Li6TePo2 in Immm, orthorhombic; DFT (r2SCAN); volume of the unit cell (Z = 2): 439.6 Å³
hexagonal BaAl2O4 in P63; r2SCANh; volume of the unit cell (Z = 8): 827.7 Å³; volume per atom: 14.78 Å³
Ta4RhSn in I422, tetragonal; optB86b-vdW; volume of the unit cell (Z = 2): 217.7 Å³; volume per atom: 18.15 Å³
Ba2SSe in P4/mmm, tetragonal; PET-OMat-S (machine-learned potential); volume of the unit cell (4 atoms): 142.2 Å³; volume per atom: 35.55 Å³
zincblende cadmium(II) telluride; DFT (PBE); volume of the unit cell (Z = 4): 287.3 Å³
MgNi2IrC in P4/mmm, tetragonal; DFT (r2SCAN); volume of the unit cell: 59.05 Å³; number of formula units Z: 1
Cs2CaZn2SeS3 in Cm, monoclinic; hybrid DFT (HSE06); volume of the unit cell: 501.8 Å³; number of formula units Z: 2; volume per atom: 27.88 Å³
potassium hexafluorotantalate(V) (KTaF6) in R-3, rhombohedral; r2SCAN+rVV10; volume of the unit cell (hexagonal axes): 553.9 Å³; number of formula units Z: 3; volume per atom: 23.08 Å³
rocksalt zirconium(III) nitride in Fm-3m, cubic; SCAN; volume of the unit cell: 96.26 Å³; number of formula units Z: 4; volume per atom: 12.03 Å³
Mn3Co4Ge in Im-3m; DFT (r2SCAN); volume of the unit cell (16 atoms): 184.2 Å³
CaW2O6 in Pnma, orthorhombic; DFT (r2SCAN); volume of the unit cell (Z = 4): 447.8 Å³
Ge2SnSiO8 in Pmmm; DFT (r2SCAN); volume of the unit cell: 115.9 Å³; number of formula units Z: 1
potassium nitrite (KNO2) in P21/c, monoclinic; MACE-MPA-0 (machine-learned potential); volume of the unit cell: 308.9 Å³; number of atoms in the cell: 16; volume per atom: 19.31 Å³
zincblende titanium(IV) carbide; DFT (PBEsol); volume of the unit cell (8 atoms): 103.0 Å³; volume per atom: 12.88 Å³
Y2GaAs3 in P-6m2, hexagonal; PET-MAD-S 1.6 (machine-learned potential); volume of the unit cell (Z = 1): 140.5 Å³; volume per atom: 23.41 Å³
V3Ag2 in I4/mmm, tetragonal; DFT (PBEsol); volume of the unit cell: 145.0 Å³; number of formula units Z: 2